Computed values

| Crystal | Space group | Method | Lattice mismatch strain on MgO(001) (best symmetry-preserving match) [%] | Area of the smallest interface cell matching the MgO(001) substrate to within 2% [Å²] | Misfit strain ε on the MgO(001) substrate (optimal simple match with symmetry preserved) [%] | ε_misfit on MgO(001) (best simple lattice match) [%] |
|---|---|---|---|---|---|---|
| TaCo4Al3 intermetallic | I4/mmm, No. 139 | r2SCAN | 2.6 | 150 | 2.6 | 2.6 |